At the PBE0 level, fluorine at an interstitial site paired with indium-site tin in InGaZnO4 (indium gallium zinc oxide) (space group P2/m) (ordered alloy structure) (remark: Sn_In–F_i(+2) can rearrange into a lower defect; Sn_In–F_i can rearrange into a lower defect; F_i(+1) can rearrange into a lower defect; F_i can rearrange into a lower defect) shows a complex binding energy (energy cost of separating the pair) for Sn_In^{•} + F_i^{•} ⇌ (Sn_In-F_i)^{••} of -0.60 eV.

At the PBE0 level, fluorine at an interstitial site paired with fluorine at an interstitial site in c-diindium trioxide (remark: F_i–F_i(+1) can rearrange into a lower defect; F_i–F_i can rearrange into a lower defect; F_i(+1) can rearrange into a lower defect; F_i can rearrange into a lower defect) shows a complex binding energy (energy cost of separating the pair) for F_i^{×} + F_i^{•} ⇌ (F_i-F_i)^{•} of 0.12 eV.